HfPdAgGa (F-43m) by DFT-PBEsol -> DOS near E_F (about ±0.2 eV) 0.362 states/eV per atom, average electron speed at the Fermi level 5.514 10⁵ m/s, elastic stiffness c11 148.9 GPa, elastic stiffness c12 154.4 GPa, elastic stiffness c44 52.14 GPa
orthorhombic SrTiSi2O7 (Cmcm), valence-band holes by r2SCAN + spin-orbit coupling -> S (300 K, doping 1e+18 cm⁻³) 661 uV/K, S (300 K, doping 1e+19 cm⁻³) 462 uV/K, S (300 K, doping 1e+20 cm⁻³) 264 uV/K, S (300 K, doping 1e+21 cm⁻³) 78 uV/K
monoclinic Ba2MnO3 (010) (C2/c), 2 Ba termination above 2 O, from the bulk band edges by r2SCAN+U -> surface electron affinity χ -0.60 eV
orthorhombic BaSm2CuO5 (Pnma) by DFT (LDA) -> static dielectric constant κ 23.2; vs experiment: static permittivity 16.5 (at 9.9 GHz)
Sr2LaRhO6 (P21/c) by DFT-r2SCAN -> shortest Rh–O distance 1.96 Å, shortest La–O distance 2.35 Å, shortest Sr–O distance 2.54 Å
ScAlCO (P63mc), Al vacancy by r2SCAN with HSE06 band edges (remark: further charges may be stable) -> E_ZPL (hole capture, initial charge +2) 1.11 eV, Franck-Condon shift d_FC for capture of a hole by a center of charge +2 0.57 eV, emission maximum assuming radiative hole capture by a center of charge +2 0.54 eV, luminescence band width at 300 K for capture of a hole by the defect with charge +2 0.51 eV
triclinic PbHfV2O8 (P-1) by DFT-r2SCAN -> ρ_calc 6.92 g cm⁻³, E_hull (compound itself excluded from the hull) 45 meV per atom, E_coh per atom 6.09 eV atom⁻¹
rhombohedral NaLuS2(0001)/hexagonal MoSe2(0001) by r2SCAN+rVV10 with HSE06 band edges -> valence band offset (NaLuS2 relative to MoSe2) 0.87 eV, conduction band offset (NaLuS2 relative to MoSe2) 2.71 eV
hexagonal molybdenum(VI) oxide (MoO3) (P63/m), temp. 600 K by DFT-r2SCAN -> median v_g of heat-carrying phonons along the direction of lowest κ 1.9 km/s, median lifetime of phonons carrying heat along the worst-conducting direction 12 ps
trigonal Ge2PoO6 (P-31m) by DFT-HSE06 -> calculated min. direct gap 4.16 eV, calculated band gap with SOC 2.53 eV, calculated direct gap E_g,dir with spin-orbit coupling included 2.66 eV
CoTl on top of a-HfO2 by r2SCAN with HSE06 band edges (remark: a learned potential made the glass; doubtful) -> hole Schottky barrier 3.924 eV
C12H20N2O2S (P21) by DFT-HSE06 -> calculated min. direct gap 5.45 eV, calculated band gap with SOC 5.44 eV